First-principles data

crystal & symmetry & case & measured & method & result \\
\hline
monoclinic Sn$_2$(SO$_4$)F$_2$·H$_2$O & P2$_1$/c & - & - & DFT-HSE06 & computed band gap 4.82 eV \\
Cs2KPaSe4 & P2/m & - & - & r2SCAN+rVV10 & hole mass (along b) 1.0 m_e; hole mass (along c) 1.0 m_e; hole mass (normal to the bc plane) 2.1 m_e \\
tetragonal Sr$_2$LaAu$_2$ & P4/mbm & - & - & DFT-r2SCAN & unscreened plasma energy of free electrons 2.65 eV; lowest plasmon 8.52 eV; plasmonic quality −ε1/ε2 at 633 nm 0.55; sunlight absorbed by an opaque piece 38 %; daylight through a 10 nm film 38 %; width of hyperbolic range 0.00 eV \\
C14H17ClO3S & P21 & - & - & r2SCAN+rVV10 & mean Bader basin volume (C) 9.3 Å³; mean Bader basin volume (H) 6.2 Å³; mean Bader basin volume (O) 15.6 Å³; mean Bader basin volume (S) 25.1 Å³; mean Bader basin volume (Cl) 29.4 Å³ \\
Sc8AsP3Se4 & R-3m & - & - & DFT-r2SCAN & interband ε2 (3 eV) 7.9; interband ε2 (5 eV) 9.9 \\
CaTe2 & Pa-3 & O on Te's site & - & r2SCAN+rVV10 with HSE06 band edges & zero phonon line (hole capture at charge -2) 1.30 eV; relaxation energy (hole capture at charge -2) 0.47 eV; mean phonon energy (hole capture at charge -2) 5 meV; lower bound on the Huang Rhys factor (hole capture at charge -2) 96.5; classical barrier to nonradiative capture (hole capture at charge -2) 0.37 eV; emission peak if radiative (hole capture at charge -2) 0.83 eV \\
tetragonal Fe$_{2}$USi$_{2}$ & I4/mmm, #139 & - & - & DFT-r2SCAN & states at Fermi level with spin-orbit coupling 0.56 per eV per atom \\
rhombohedral Y$_3$Zn$_8$In & R3m & - & - & DFT-r2SCAN & electrons per atom (filled shells, In 5p) 2.9; band centre from the Fermi level (filled shells, In 5p) -3.27 eV \\
tetragonal ThOTe(001)/hexagonal AgCoO$_2$(10$\bar{1}$0) junction & - & - & - & r2SCAN+rVV10 with HSE06 band edges & valence offset (film less substrate) 0.93 eV; conduction offset (film less substrate) -1.33 eV \\
monoclinic BaAgCrTe$_3$ & P2$_1$/m & - & - & r2SCAN+rVV10 & elastic constant (C11) 49.4 GPa; elastic constant (C12) 26.6 GPa; elastic constant (C13) 34.3 GPa; elastic constant (C22) 84.8 GPa; elastic constant (C23) 29.4 GPa; elastic constant (C33) 67.1 GPa \\
α-lead dioxide & - & +1% uniaxial strain along [100] & - & DFT-r2SCAN & longest distance from O to its first shell of neighbours 2.240 Å; mean transverse strain -0.456 % \\
monoclinic C$_8$H$_{14}$N$_2$O$_9$ & P2$_1$ & - & - & r2SCAN+rVV10 & energy above hull 132 meV/atom; cohesive energy 4.64 eV/atom; density 1.75 g/cm³ \\
tetragonal MgTiCu$_4$ & P4/mmm & - & - & DFT-r2SCAN & quadrupole coupling size (Ti) 6.88 MHz; highest NQR line (Ti) 1.47 MHz \\
orthorhombic Ti$_3$Pt$_3$Ge$_2$Si & Imm2 & - & - & TM & computed widest gap near the Fermi level 0.991 eV; computed gap between filled and empty levels 0.991 eV \\
cubic gallium nitride & - & - & band gap 3.3 eV (zincblende, 0 K, direct), density 6.095 g/cm³ (zincblende) & DFT-HSE06 & computed least direct gap 3.00 eV; density 6.11 g/cm³; energy above competing phases 10 meV/atom \\
NaS2 & I-42d & As on S's site, site 16e at 0.12 0.65 0.65 & - & DFT-HSE06 & transition level above valence band (+1/0) 0.88 eV; transition level below conduction band (+1/0) 2.21 eV; transition level above valence band (0/-1) 1.78 eV; transition level below conduction band (0/-1) 1.31 eV \\